Simulation summary

At the r2SCAN + SOC level, TlC₄O₂F₂ (P1̄) shows a r2SCAN band gap with spin-orbit coupling of 3.10 eV.
According to r2SCAN meta-GGA, Sc₃Rh₇P₄ (C2/m) has an absorption cross section per unit volume of a small sphere in water from 400 to 700 nm of 13 μm²/μm³ and an absorption cross section per unit volume of a small sphere in water from 700 to 1350 nm of 4.6 μm²/μm³.
According to r2SCAN meta-GGA, ThVO₄Br (C2/m) has a formation enthalpy of -3.03 eV/atom.
According to r2SCAN+U, Na₃Ni₂PtO₆ (C2/m) has an average Na Bader charge of 0.87 e, an average Ni Bader charge of 1.31 e, an average Pt Bader charge of 1.63 e and an average O Bader charge of -1.14 e.